Calculated properties

According to r2SCAN+U, tetragonal Cs2F6KNi [I4/mmm] has a formation energy relative to the convex hull of 0.0 meV/atom and a crystal density of 4.47 g cm⁻³.
Measurements on ZrS2 (P-3m1) find a cohesive energy of 5.98 eV per atom (heats of formation). Measurements on ZrS2 (hexagonal, P-3m1) find a density of 3.87 g/cm³. At the r2SCAN+rVV10 level, hexagonal zirconium disulfide [P63mc] shows a formation energy relative to the convex hull of 0.0 meV/atom, a cohesive energy per atom of 5.84 eV per atom and a crystal density of 3.72 g cm⁻³.
According to r2SCAN, cubic B6O13Zn4 [I-43m] has a formation energy relative to the convex hull of 0.0 meV/atom, a cohesive energy per atom of 5.78 eV per atom and a crystal density of 4.27 g cm⁻³.
At the r2SCAN+U level, monoclinic Ca3FeMg3NaO24Si8 [P2] shows a formation energy relative to the convex hull of 0.0 meV/atom and a crystal density of 3.34 g cm⁻³.
According to r2SCAN+rVV10, Li2TlAsBr6 [R-3] has a formation energy relative to the convex hull of 38 meV/atom, a cohesive energy per atom of 2.80 eV per atom, a crystal density of 4.28 g cm⁻³ and an energy of formation including the spin-orbit interaction of -1.022 eV per atom.
At the r2SCAN level, LiLu2IrO6 [P21/c] shows a formation energy relative to the convex hull of 24 meV/atom, a cohesive energy per atom of 6.00 eV per atom, a crystal density of 9.80 g cm⁻³, an energy of formation including the spin-orbit interaction of -2.570 eV per atom and a cohesive energy Ec including the spin-orbit interaction of 5.91 eV per atom.
According to r2SCAN+U, tetragonal Y3Cu2CmO8 [P4mm] has a formation energy relative to the convex hull of 30 meV/atom, a crystal density of 7.25 g cm⁻³, a net magnetic moment of 0.00 μB per formula unit and an energy of formation including the spin-orbit interaction of -2.962 eV per atom.
According to r2SCAN+rVV10, monoclinic Cs2NaS4V [P21/m] has a formation energy relative to the convex hull of 0.0 meV/atom, a cohesive energy per atom of 3.89 eV per atom and a crystal density of 3.23 g cm⁻³.
Experiment gives MnGeO3 (orthopyroxene, Pbca) a density of 4.777 g/cm³ (calculated from lattice constants, X-ray diffraction). According to r2SCAN+U, orthorhombic manganese metagermanate [Pmma] has a formation energy relative to the convex hull of 67 meV/atom and a crystal density of 5.67 g cm⁻³.
According to r2SCAN+rVV10, rhombohedral InSTeY [R3m] has a formation energy relative to the convex hull of 113 meV/atom, a cohesive energy per atom of 4.50 eV per atom, a crystal density of 5.07 g cm⁻³ and an energy of formation including the spin-orbit interaction of -1.352 eV per atom.
At the r2SCAN level, monoclinic AtO8S2Tl [C2/m] shows a formation energy relative to the convex hull of 0.0 meV/atom, a crystal density of 4.75 g cm⁻³ and an energy of formation including the spin-orbit interaction of -1.144 eV per atom.
According to r2SCAN+U+rVV10, Co5FeO12 [C2/m] has a formation energy relative to the convex hull of 214 meV/atom and a crystal density of 5.06 g cm⁻³.